Simulation summary

Q: What does r2SCAN with hybrid band edges give for amorphous Zr0.7Zn0.3O1.24N0.31 on 4H-SiC (remark: a learned potential made the glass)?
A: The hole barrier is 1.035 eV.

Task: estimate the r2SCAN with HSE06 band edges result for the crystalline W₃Ir/amorphous ZrO₂ interface (remark: a learned potential made the glass; doubtful).
Answer: hole barrier 3.838 eV

Task: estimate the r2SCAN with HSE06 band edges result for the crystalline W/amorphous Al₂O₃ interface, with 4.5 interfacial O atoms per nm² (remark: a learned potential made the glass; doubtful).
Answer: hole barrier 3.75 eV

Task: estimate the r2SCAN+rVV10 with HSE06 band edges result for monolayer PbI2 on Ti(10-11) (remark: the sheet didn't stay whole; this method failed a lab check: a barrier's change between two contacts, against spectra).
Answer: hole barrier 1.021 eV

Task: estimate the r2SCAN with HSE06 band edges result for a film of TiN on In₂AsP(001) (remark: this method failed a lab check: a barrier's change between two contacts on one III–V crystal; this method failed a lab check: a barrier's change between two nitrides or other such compounds on Si or Ge).
Answer: hole barrier 0.76 eV

Q: What does r2SCAN with HSE06 band edges give for crystalline Nb3ZrN4 on amorphous Al2O3 (remark: a learned potential made the glass; doubtful)?
A: The hole barrier is 3.181 eV.

Q: What does r2SCAN with HSE06 band edges give for the Ru₃Sr/amorphous SiO₂ interface (remark: a learned potential made the glass; doubtful)?
A: The hole barrier is 6.106 eV.

Q: What does r2SCAN with HSE06 band edges give for the Ga₃Ag/amorphous SiO₂ interface (remark: a learned potential made the glass; doubtful)?
A: The hole barrier is 5.14 eV.